{"compound": "K₂RbFrOI₂", "space_group": "I4mm", "method": "r2SCAN+D3(BJ)", "unit cell volume (Z = 2) [Å³]": 540.7}
{"compound": "BiIn₂Cu₂Co₂Sb", "space_group": "P1", "method": "DFT-PBEsol", "unit cell volume [Å³]": 134.9, "number of atoms in the cell": 8}
{"compound": "GaRu₃", "space_group": "P6₃/mmc", "method": "HISS", "unit cell volume (8 atoms) [Å³]": 106.8, "volume per atom [Å³]": 13.35}
{"compound": "Cu2NiSn", "space_group": "F-43m", "method": "DFT-PBE", "unit cell volume [Å³]": 224.9, "number of formula units Z": 4}